DFT results

compound; space group; method; result
Na₂CsNbO₄; I4̄2m; HSE06; "cell volume V 290.9 Å³; number of atoms in the cell 16"
MgLaNi2Ga2; P-3m1; PET-OMat-S (machine-learned potential); "cell volume V 109.7 Å³; number of formula units Z 1"
AlV₂Re; Fm3̄m; MS2; "cell volume V 220.3 Å³; number of formula units Z 4; volume per atom 13.77 Å³"
InGaAlP₃; P3m1; GFN1-xTB (tight binding); "cell volume V 139.3 Å³; number of formula units Z 1"
GaRhTeO₆; P4₂nm; r²SCAN; "cell volume V 191.5 Å³; number of formula units Z 2; volume per atom 10.64 Å³"
Sr₂ZnMoO₆; I4/m; r²SCAN; cell volume V (Z = 2) 248.0 Å³
Pt₅NiGe₃Si; Amm2; r²SCAN; "cell volume V 308.5 Å³; number of atoms in the cell 20; volume per atom 15.43 Å³"
FeGaO3; R-3; r²SCAN+U+rVV10; cell volume V (hexagonal axes, 30 atoms) 297.0 Å³